DFT results

C2 Hf1 Ta1 in #166, compare: mixture | DFT-LDA | DFT-LDA atomic volume: 11.29 A^3/atom | LDA-calculated formation enthalpy ΔHf at 0 K: -0.898 eV/atom
Ba1 P4 Pd2 in #139, compare: mixture | DFT-LDA | DFT-LDA atomic volume: 19.00 A^3/atom | LDA-calculated formation enthalpy ΔHf at 0 K: -0.761 eV/atom